| Crystal | Symmetry | Functional | Reuss bulk modulus at 300 K by a learned potential [GPa] |
|---|---|---|---|
| LaO2H | P213 | a learned potential, Reuss's bound at 300 K, on a structure that the potential relaxed and DFT didn't | 104.8 |
| LiZn₃ | Cmcm, #63 | PET-OMat, Reuss's bound at 300 K (on a structure that the potential relaxed and DFT didn't) | 48 |